First-principles data

Formula & Space group & System & lab value & Method & Remark & Result \\
\hline
monoclinic Be₂GeF₆ & C2 & - & - & DFT-HSE06 & - & theoretical minimum direct band gap 6.75 eV \\
orthorhombic YMnIn & Amm2 & - & - & DFT-r2SCAN & - & mean atomic volume 23.5 Å^3/atom \\
cubic Au₂Na & Fd-3m & - & - & DFT-PBEsol & - & bulk modulus B0 88 GPa \\
tetragonal LiMoAlSi & P4/nmm & - & - & the learned potential PET-MAD, at its own relaxed structure and not DFT's & - & equilibrium volume predicted by a machine-learned interatomic potential 14.70 Å^3/atom; ML-potential energy of formation for structures optimised with the same potential -0.222 eV per atom; MLIP energy above competing phases (MLIP-relaxed structures) 145 meV per atom \\
CN|Ge3|CN at +1.5% strain with 20×10¹² electrons per cm² & - & - & - & VASP (PBE, rigid bands) & - & electric-field-induced band gap shift -17 meV \\
trigonal LaBi₂O₃ & P-3m1 & - & - & r2SCAN+rVV10 & - & theoretical E_gap 0.39 eV \\
rhombohedral Mn₂ScTaO₆ & R3 & transition: Curie & - & r2SCAN fit to orders, Monte Carlo & - & Curie point from a fit to magnetic orderings 87 K \\
cristobalite-type BAsO4 & I-4 & - & - & GW (G0W0 from PBE) & - & theoretical lowest direct bandgap 8.156 eV \\
perovskite potassium metatantalate & - & pressure: 10 GPa & KTaO3 (perovskite, Pm-3m) at ambient pressure: electron mass 0.8 m_e (density-of-states, Seebeck coefficient) & DFT-PBE & - & conduction-band effective mass 0.39 mₑ \\
Cs2LiVO4 & Cmc21 & - & - & DFT-PBEsol & - & enthalpy of formation -2.33 eV per atom \\
PbSi₃C₃Sn & - & Sn_Pb⁰ in a sheet, calculated in a cell of 32 atoms & - & DFT-PBEsol & - & thickness d from the bottommost to the topmost atom 10.67 Å; mean outward NN displacement Δr around the defect 0.007 Å; displacement d_max of the most displaced host atom 0.052 Å \\
zinc-blende cadmium monosulfide & F-43m & pressure: 2 GPa & CdS (sphalerite, F-43m) at ambient pressure: band gap 2.42 eV (298 K) & GW (G0W0 from PBE) & - & theoretical E_gap 2.01 eV \\
trigonal PbNb₂CCl₂ & P-3m1 & wavelength: 633, thickness: 10 & - & PBEsol, for the best-conducting or the mean polarisation & - & lowest plasmon energy (best-conducting or mean polarization) 8.24 eV \\
orthorhombic AgF₄ & Fdd2 & - & - & r2SCAN+rVV10 & - & maximum atomic magnetic moment μ_max 0.32 μ_B; magnetization 0.00 T; energy gain of the FM state over the most stable alternative spin configuration -9.6 meV per magnetic atom \\
rhombohedral barium tellurite & R3m & - & - & r2SCAN+rVV10 & - & density 6.12 g cm⁻³; formation energy with respect to competing phases 97 meV per atom; E_coh per atom 4.71 eV per atom \\
cubic carbon & Fd-3m & uniaxially strained by +1.6% along [001] & unstrained C (diamond, Fd-3m): highest zone-centre phonon 1331 cm⁻¹ (Raman) & MEAM (force field) & without LO-TO splitting & highest phonon wavenumber at q = 0 (without LO–TO splitting) 747 cm-1 \\